First-principles data

[r2SCAN+U] In2V2O7 (Cm): 11 component of the elastic stiffness tensor in Voigt notation = 214 GPa, 12 component of the elastic stiffness tensor in Voigt notation = 116 GPa, 13 component of the elastic stiffness tensor in Voigt notation = 82.2 GPa, 22 component of the elastic stiffness tensor in Voigt notation = 183 GPa, 23 component of the elastic stiffness tensor in Voigt notation = 113 GPa, 33 component of the elastic stiffness tensor in Voigt notation = 187 GPa
[r²SCAN] Rb3Ca(PO4)2 (C2/m): electron mass 11° off the [101] direction = 0.52 m₀, effective electron mass in the b direction = 5.4 m₀, electron mass 5° off the [101̄] direction = 6.1 m₀
[r²SCAN] Al₃Co₅ (Cmmm): compression modulus = 190 GPa
[r2SCAN+rVV10] In2Te5 (I4/m) (remark: without LO-TO splitting): highest Γ-point phonon frequency = 194 cm-1
[r2SCAN+rVV10] AlCuP₂S₆ (R3): mass-specific isochoric heat capacity at 298 K = 0.607 J g⁻¹ K⁻¹
[r²SCAN] AgSeF5 (Cc): calculated largest spacing between adjacent energy levels near the Fermi level = 4.025 eV, calculated energy gap between occupied and unoccupied states = 4.025 eV
[r²SCAN] CaGa2O(BO3)2 (R32): absolute value of the nuclear quadrupole coupling constant of gallium = 32.9 MHz, highest-frequency Ga NQR line = 16.4 MHz, B-site Vzz = 2.67 ×10²¹ V/m², asymmetry parameter of the electric field gradient at B = 0.00, absolute value of the nuclear quadrupole coupling constant of boron = 2.62 MHz, highest-frequency B NQR line = 1.31 MHz
[r²SCAN] HfZrTiPd4As4 (Pm): PDOS(EF) of hafnium 5d orbitals per eV per atom of Hf = 0.21, PDOS(EF) of zirconium 4d orbitals per eV per atom of Zr = 0.25, PDOS(EF) of titanium 3d orbitals per eV per atom of Ti = 0.33, PDOS(EF) of palladium 4d orbitals per eV per atom of Pd = 0.070, PDOS(EF) of arsenic 4s orbitals per eV per atom of As = 0.004, PDOS(EF) of arsenic 4p orbitals per eV per atom of As = 0.059
[r²SCAN] Cr₃V₃B₈ (Pmm2): magnetic moment = 0.00 Bohr magnetons per atom
[r2SCAN+rVV10] LiNb2S4 (Pnnm): shear modulus μ = 45 GPa, Young's modulus of elasticity = 110 GPa
[r²SCAN] CdPd₃ (I4/mmm): optical dielectric constant (real part, 633 nm) = -8.0, dielectric loss factor ε″ at 633 nm wavelength = 20
[r2SCAN+rVV10] Ru2Te3Se (Pm): shear modulus μ = 30.6 GPa, Young's modulus of elasticity = 76.7 GPa, Poisson coefficient = 0.25, crystal density = 7.96 g cm⁻³, inverse volume compressibility = 36.9 GPa, universal anisotropy index A^U = 3.4
[r²SCAN] Ca2MgPt4Si3 (P-4m2): interband part of Im ε(ω) at a photon energy of 3 eV = 8.4, interband part of Im ε(ω) at a photon energy of 5 eV = 6.2
[r2SCAN+U] Mn4Si5O15 (P-1): formation enthalpy = -2.66 eV per atom
[MACE-MPA-0 (machine-learned potential)] magnesium selenate (MgSeO₄) (I4̄) (remark: without LO-TO splitting): highest Γ-point phonon frequency = 851 cm-1
[r²SCAN] SnZn₂Hf (P4/mmm), 119Sn nuclear gamma resonance (NGR) spectrum: Sn isomer shift δ (vs. CaSnO₃ or SnO₂) = 1.73 mm/s, Mössbauer quadrupole splitting of tin = -1.58 mm/s, Sn-site Vzz = 19.0 ×10²¹ V/m², asymmetry parameter of the electric field gradient at Sn = 0.00
[r²SCAN] Ti₂ZrB₆ (P6/mmm): resistivity–mean free path product along the worst axis = 26.2 ×10⁻¹⁶ Ω m²
[PBEsol] Ga₄Ni₅Mn (P4/mmm), using the MnNi₅Al₄ cell parameters: average nearest-neighbor distance ⟨dNN⟩ = 2.473 Å, avg. NN distance at the Ga site (8 neighbors) = 2.481 Å
[r2SCAN+rVV10] RuHgBr₆ (C2/m): average atomic basin volume of mercury from Bader analysis = 22.2 Å3, average atomic basin volume of ruthenium from Bader analysis = 13.9 Å3, average atomic basin volume of bromine from Bader analysis = 32.6 Å3
[r²SCAN] Zn₂Pt₉Pd (P4/mmm): Pd 4d orbital occupancy per atom = 9.2, centre of gravity of the occupied Pd 4d states with respect to the Fermi energy = -2.89 eV, Pt 5d orbital occupancy per atom = 9.0, centre of gravity of the occupied Pt 5d states with respect to the Fermi energy = -3.38 eV, Zn 3d orbital occupancy per atom = 10, centre of gravity of the occupied Zn 3d states with respect to the Fermi energy = -7.23 eV
[SevenNet-l3i5+D3(BJ) (machine-learned potential)] NiCuBa₂O₄ (C2/m), biaxial ε∥ = -3%, (001) plane: V/N = 15.2 Å3/atom
[MS-PBEl] V₂ZrSiC₄ (P3m1): density of states within about 0.2 eV of the Fermi energy = 0.564 states/eV per atom
[r²SCAN] VNi2 on Ge(110): specific interface energy γi = 0.74 J/m²
[PBEsol] SnMn₃ (Pm3̄n), using the V₃Sn cell parameters: calculated E_gap = 0.00 eV; vs measured: unstrained SnMn3 (P63/mmc): band gap = 0 eV (a metal, no gap)